DFT results

We ran hybrid DFT (HSE06) on CB electrons in Pt3DyB [No. 99] and found that its Seebeck coefficient at 900 K (doping 1e+18 per cm³) is 3 μV/K, its Seebeck coefficient at 900 K (doping 1e+19 per cm³) is 3 μV/K, its Seebeck coefficient at 900 K (doping 1e+20 per cm³) is 2 μV/K and its Seebeck coefficient at 900 K (doping 1e+21 per cm³) is -2 μV/K.